{"compound": "Sr3Ti6Ta2O21", "space_group": "P63/mcm, No. 193", "method": "r2SCAN+U", "enthalpy of formation [eV per atom]": -3.19}
{"compound": "SrCa3Si2", "space_group": "Pmc21", "system": "electrons", "method": "HSE06+SOC", "S (300 K, doping 1e+18 cm⁻³) [μV/K]": -358, "S (300 K, doping 1e+19 cm⁻³) [μV/K]": -174, "S (300 K, doping 1e+20 cm⁻³) [μV/K]": -63, "S (300 K, doping 1e+21 cm⁻³) [μV/K]": -40}
{"compound": "Ag6VF12", "space_group": "R-3, No. 148", "method": "r2SCAN", "pressure derivative of the band gap [meV/GPa]": 13.7, "calculated hydrostatic deformation potential of the gap (dE_g/dlnV) [eV]": -0.64, "calculated rate of change of the minimum vertical gap with the natural logarithm of volume [eV]": -0.67, "normalized volume derivative of the magnetic moment, (V/M)(dM/dV)": -3.66, "bulk modulus −V(∂P/∂V) [GPa]": 46.6}
{"compound": "C10H24BrN2NaO5", "space_group": "C2, No. 5", "system": "n-type carriers", "method": "HSE06+SOC", "S (300 K, doping 1e+18 cm⁻³) [μV/K]": -510, "S (300 K, doping 1e+19 cm⁻³) [μV/K]": -316, "S (300 K, doping 1e+20 cm⁻³) [μV/K]": -158, "S (300 K, doping 1e+21 cm⁻³) [μV/K]": -89}